Calculated properties

zirconium mononitride [#194]
functional: r²SCAN with the coupling to phonons
linear specific heat coefficient at the r2SCAN level: 0.50 mJ/(mol K²)
measured: ZrN (B1, Fm-3m): Sommerfeld coefficient = 2.66 mJ/(mol K²) (low-temperature specific heat)

Mo2BC [Cmcm]
functional: r²SCAN with the coupling to phonons
linear specific heat coefficient at the r2SCAN level: 6.65 mJ/(mol K²)
measured: Sommerfeld coefficient = 8.48 mJ/(mol K²) (complex orthorhombic, nominal composition)